Computed values

We ran r2SCAN+rVV10 on orthorhombic Cs2HfS3 (Cmcm) and found that its volume of the conventional unit cell is 786.0 Å³ and its number of formula units Z is 4.
When hexagonal In3Sn (P6_3/mmc) is calculated with revTPSS, the volume of the conventional unit cell (Z = 2) is 204.6 Å³.
When trigonal OsPt2 (P-3m1) is calculated with HSE06, the volume of the conventional unit cell is 43.92 Å³ and the number of formula units Z is 1.
When tetragonal Ba2SrSn3O9 (P4/mmm) is calculated with r²SCAN, the volume of the conventional unit cell (15 atoms) is 207.9 Å³.
We ran PBEsol on Hf3ZrTi2Ni2 (I4mm) and found that its volume of the conventional unit cell is 276.7 Å³, its number of formula units Z is 2 and its volume per atom is 17.30 Å³.
We ran PET-OMat-S+D3(BJ) (machine-learned potential) on monoclinic CuGaBr4 (P2/m) and found that its volume of the conventional unit cell is 147.3 Å³ and its number of formula units Z is 1.
We ran r²SCAN on orthorhombic Hf6Cr5Si7 (Pnma) and found that its volume of the conventional unit cell (Z = 4) is 1112 Å³.
When monoclinic InAl3N3P (Pm) is calculated with HSE06, the volume of the conventional unit cell (8 atoms) is 108.7 Å³.
We ran HSE06 on ZrTeI2 (C2/m) and found that its volume of the conventional unit cell is 670.6 Å³, its number of formula units Z is 4 and its volume per atom is 41.91 Å³.
When orthorhombic BeCdO2 (Pmn2_1) is calculated with N12, the volume of the conventional unit cell (Z = 2) is 80.92 Å³.
When Cs2KZn3As3 (P-62m) is calculated with r2SCAN+rVV10, the volume of the conventional unit cell (Z = 1) is 259.7 Å³.
We ran HSE06 on monoclinic cadmium pyroarsenate (Cd2As2O7) (C2/c) and found that its volume of the conventional unit cell is 609.0 Å³ and its number of atoms in the cell is 44.
When orthorhombic hafnium titanate (HfTiO4) (P2_12_12) is calculated with PBE, the volume of the conventional unit cell (12 atoms) is 137.4 Å³.
When chalcopyrite CdSnP2 (I-42d) is calculated with optB86b-vdW, the volume of the conventional unit cell is 409.8 Å³, the number of atoms in the cell is 16 and the volume per atom is 25.61 Å³.
When hexagonal RuRh (P-6m2) is calculated with PET-OMAD-S (machine-learned potential), the volume of the conventional unit cell (Z = 1) is 26.75 Å³.
We ran PBEsol on tetragonal BeMn3Te4 (P-4m2) (remark: not the ground state) and found that its volume of the conventional unit cell (Z = 1) is 224.4 Å³.
We ran r²SCAN on tetragonal CaRh4As2 (P4_2/mnm) and found that its volume of the conventional unit cell is 227.1 Å³, its number of formula units Z is 2 and its volume per atom is 16.22 Å³.
When cubic magnesium silicide is calculated with r2SCANh, the volume of the conventional unit cell is 253.9 Å³, the number of formula units Z is 4 and the volume per atom is 21.16 Å³.
We ran r²SCAN on La2Rh4Ga3 (Cmce) and found that its volume of the conventional unit cell is 653.8 Å³ and its number of atoms in the cell is 36.
We ran HSE06 on Zr3Sn (Pm-3m) and found that its volume of the conventional unit cell is 88.71 Å³ and its number of formula units Z is 1.
We ran MACE-MPA-0 (machine-learned potential) on rhombohedral Al2PSb (R3m) and found that its volume of the conventional unit cell (hexagonal axes) is 296.6 Å³, its number of atoms in the cell is 12 and its volume per atom is 24.72 Å³.
When orthorhombic potassium thioantimonate (K3SbS4) (Cmc2_1) is calculated with optB86b-vdW, the volume of the conventional unit cell (Z = 4) is 907.2 Å³ and the volume per atom is 28.35 Å³.
When orthorhombic RuCuAl2 (Cmme) is calculated with PET-OMat-S (machine-learned potential), the volume of the conventional unit cell (16 atoms) is 215.9 Å³.
We ran rVV10 on triclinic C51H33Cl3O4S4 (P1) and found that its volume of the conventional unit cell is 1014 Å³ and its number of formula units Z is 1.